Computed values

Compound & Symmetry & lab value & Functional & Curie-Weiss temperature θ$_{CW}$ [K] \\
\hline
AgCoAsO4 & I-4 & - & r2SCAN+U & 2.5 \\
trigonal Tl$_3$Cd$_2$MnF$_9$ & P-3m1, no. 164 & - & r2SCAN+U & -14 \\
triclinic Ni$_2$As$_2$O$_7$ & P1, no. 1 & - & r2SCAN+U & -38 \\
trigonal NiPtCl$_6$ & P-31c, no. 163 & - & r2SCAN+U+rVV10 & -5.5 \\
monoclinic CsTlCoBr$_4$ & P2$_1$/m, no. 11 & - & r2SCAN+U+rVV10 & -9.7 \\
hexagonal La$_6$FeTe$_2$ & P-62m, no. 189 & - & DFT-r2SCAN & 292 \\
BaCo2(AsO4)2 & R-3 & Curie-Weiss temperature 35 K (single crystal, in the basal plane, Curie-Weiss fit above 150 K) & r2SCAN+U & 35 \\
RbCoCl3 & P63/mmc & - & r2SCAN+U+rVV10 & -49 \\